Calculated properties

Task: estimate the vdW-DF3-opt2 result for cadmium zinc sulfide (Cd2ZnS3) (space group Cm).
Answer: cell volume 279.8 Å³ and number of formula units Z 2

Q: What does RPBE give for B2SbAs (space group P-4m2)?
A: The cell volume is 65.47 Å³ and the number of formula units Z is 1.

Q: What does r²SCAN+rVV10 give for cesium neptunium bromide (Cs2NpBr6) (space group Fm-3m)?
A: The cell volume (Z = 4) is 1322 Å³ and the volume per atom is 36.71 Å³.

Q: What does DFT-r2SCAN give for scandium rhodium germanide (Sc4Rh7Ge6) (space group Im-3m)?
A: The cell volume is 535.8 Å³ and the number of formula units Z is 2.

Task: estimate the MACE-MPA-0 (machine-learned potential) result for intermetallic W3Rh5 (space group Amm2).
Answer: cell volume (16 atoms) 234.2 Å³ and volume per atom 14.64 Å³

Task: estimate the DFT (LDA) result for silicon carbide (SiC) (space group P-6m2).
Answer: cell volume 52.29 Å³, number of atoms in the cell 4 and volume per atom 13.07 Å³

Task: estimate the PET-OMAD-S (machine-learned potential) result for Ga2In4P5As (space group Pm).
Answer: cell volume 287.7 Å³, number of formula units Z 1 and volume per atom 23.98 Å³

Task: estimate the PBE+D3 result for AlGa5N5P (space group P3m1).
Answer: cell volume 153.8 Å³, number of formula units Z 1 and volume per atom 12.81 Å³

Task: estimate the r²SCAN+U result for TiGeVO6 (space group P42nm).
Answer: cell volume 177.7 Å³ and number of atoms in the cell 18

Task: estimate the HISS result for zirconium titanium sulfide (ZrTi3S8) (space group R-3m).
Answer: cell volume (hexagonal axes) 740.9 Å³ and number of formula units Z 3

Q: What does MACE-MPA-0 (machine-learned potential) give for ordered AlP0.5Sb0.5 (space group P-4m2)?
A: The cell volume (4 atoms) is 98.99 Å³ and the volume per atom is 24.75 Å³.

Task: estimate the DFT-r2SCAN result for columbite-type zinc metavanadate.
Answer: cell volume 361.1 Å³ and number of formula units Z 4

Q: What does MACE-MPA-0 (machine-learned potential) give for intermetallic TaNbW3 (space group I4mm)?
A: The cell volume is 168.4 Å³ and the number of atoms in the cell is 10.

Task: estimate the DFT-PBE result for Ta2WReB6 (space group Amm2).
Answer: cell volume 193.8 Å³, number of atoms in the cell 20 and volume per atom 9.690 Å³

Task: estimate the r²SCAN+rVV10 result for Sn2Cd2Sb3P (space group C2).
Answer: cell volume 509.9 Å³ and number of formula units Z 2

Task: estimate the r²SCAN+U result for CuFeO2 (space group I-4m2).
Answer: cell volume 113.4 Å³ and number of formula units Z 2